First-principles data

Calculations on FeAu2RhO4 (R-3m) with r²SCAN+U yield a modulus of elasticity in shear of 51 GPa and a Young's modulus (Y) of 139 GPa.
Calculations on GaMo₂C MAX phase with r2SCAN yield a modulus of elasticity in shear of 101 GPa, a Young's modulus (Y) of 261 GPa, a Poisson's ratio (μ) of 0.29, a volumetric mass density of 8.58 g cm⁻³, a bulk modulus B of 202 GPa and an AU of 0.64. In the lab, it shows a density of 8.79 g/cm³ (theoretical density from lattice parameters).
With r²SCAN+rVV10, we obtain for AgGeO₃ (Pmma) a modulus of elasticity in shear of 29.6 GPa, a Young's modulus (Y) of 74.3 GPa, a Poisson's ratio (μ) of 0.25, a volumetric mass density of 5.94 g cm⁻³, a bulk modulus B of 29.7 GPa and an AU of 8.6.
Calculations on Hf4CN (Cmmm) with r²SCAN+rVV10 yield a modulus of elasticity in shear of 110 GPa and a Young's modulus (Y) of 278 GPa.
With r2SCAN, we obtain for Pd₂HfSc (Fm3̄m) a modulus of elasticity in shear of 36.4 GPa, a Young's modulus (Y) of 100 GPa, a Poisson's ratio (μ) of 0.38, a volumetric mass density of 10.1 g cm⁻³, a bulk modulus B of 141 GPa and an AU of 0.35.
With r2SCAN, we obtain for Mn4Co5Ga (P4/mmm) a modulus of elasticity in shear of 112 GPa and a Young's modulus (Y) of 280 GPa.
Calculations on In₄Zr₅ (I4/mmm) with r2SCAN yield a modulus of elasticity in shear of 46 GPa and a Young's modulus (Y) of 119 GPa.
Calculations on NaMgScTe3 (R3m) with r2SCAN yield a modulus of elasticity in shear of 17 GPa and a Young's modulus (Y) of 44 GPa.
With r²SCAN+rVV10, we obtain for YScTe2 (P-3m1) a modulus of elasticity in shear of 36.0 GPa, a Young's modulus (Y) of 91.7 GPa, a Poisson's ratio (μ) of 0.27, a volumetric mass density of 5.91 g cm⁻³, a bulk modulus B of 65.6 GPa and an AU of 1.6.
With r²SCAN+rVV10, we obtain for LaBa₃Te₄ (Cmmm) a modulus of elasticity in shear of 21.3 GPa, a Young's modulus (Y) of 53.9 GPa, a Poisson's ratio (μ) of 0.27, a volumetric mass density of 5.49 g cm⁻³, a bulk modulus B of 38.5 GPa and an AU of 2.2.
Calculations on NpAc₆O₁₂ (R3̄) with r2SCAN yield a modulus of elasticity in shear of 48 GPa and a Young's modulus (Y) of 126 GPa.
Calculations on MoCu₃Te₄ (P4̄3m) with r²SCAN+rVV10 yield a modulus of elasticity in shear of 18.4 GPa, a Young's modulus (Y) of 46.0 GPa, a Poisson's ratio (μ) of 0.25, a volumetric mass density of 6.54 g cm⁻³, a bulk modulus B of 30.6 GPa and an AU of 0.26.
Calculations on TbMn2Si2 (I4/mmm) with r2SCAN yield a modulus of elasticity in shear of 73.1 GPa, a Young's modulus (Y) of 170 GPa, a Poisson's ratio (μ) of 0.16, a volumetric mass density of 6.49 g cm⁻³, a bulk modulus B of 83.1 GPa and an AU of 0.34.
Calculations on Al₂MgB₂₈ (P1) with r2SCAN yield a modulus of elasticity in shear of 186 GPa, a Young's modulus (Y) of 423 GPa, a Poisson's ratio (μ) of 0.14, a volumetric mass density of 2.61 g cm⁻³, a bulk modulus B of 194 GPa and an AU of 0.28. As measured, Mg0.5AlB14 (alloy, MgAlB14 type, orthorhombic, Imma) has a density of 2.6 g/cm³.
Calculations on RhZn₂F₈ (C2/m) with r2SCAN yield a modulus of elasticity in shear of 26.1 GPa, a Young's modulus (Y) of 70.5 GPa, a Poisson's ratio (μ) of 0.35, a volumetric mass density of 4.87 g cm⁻³, a bulk modulus B of 76.9 GPa and an AU of 1.6.
Calculations on 4H-silicon carbide (P6₃mc) with r2SCAN yield a modulus of elasticity in shear of 202 GPa, a Young's modulus (Y) of 468 GPa, a Poisson's ratio (μ) of 0.16, a volumetric mass density of 3.22 g cm⁻³, a bulk modulus B of 228 GPa and an AU of 0.12. Experiment gives it a Young's modulus of 480 GPa (4H, single crystal, 298 K, p-type layer, doubly-clamped beams, resonant beam frequency), a Poisson's ratio of 0.14 (4H, single crystal, 298 K), a density of 3.2 g/cm³ (4-layer polytype, ceramic, sintered, mixed 4H/6H, powder with 1.69 wt% O) and a bulk modulus of 220 GPa (4H, 300 K). Experiment gives SiC (hexagonal (α)) a shear modulus of 192 GPa (ceramic, 293 K, high purity, hot-pressed powder).